Computed values

* NaSr3Ti2V2N8 (space group P4mm, No. 99): r2SCAN volume of the conventional unit cell 221.9 Å³, number of formula units Z 1
* Cu2HgSiS4 (space group I-4): PBE volume of the conventional unit cell (16 atoms) 317.9 Å³, volume per atom 19.87 Å³
* ZnSnAsP (space group Cc, No. 9): r2SCAN volume of the conventional unit cell 382.2 Å³, number of atoms in the cell 16
* HgTi2N2Cl4 (space group C2/c, No. 15): r2SCAN+rVV10 volume of the conventional unit cell (Z = 4) 738.0 Å³
* HfTi3Ir4Sn4 (space group P-43m, No. 215): r2SCAN volume of the conventional unit cell 239.9 Å³, number of atoms in the cell 12
* Fe2Zn11 (space group I-43m, No. 217): r2SCAN volume of the conventional unit cell (52 atoms) 707.7 Å³
* TaVGe (space group P4/nmm, No. 129): PET-OMat-S (machine-learned potential) volume of the conventional unit cell 92.64 Å³, number of atoms in the cell 6
* Sr2Ca2Sb2O (space group I4/mmm, No. 139): r2SCAN+rVV10 volume of the conventional unit cell (14 atoms) 383.5 Å³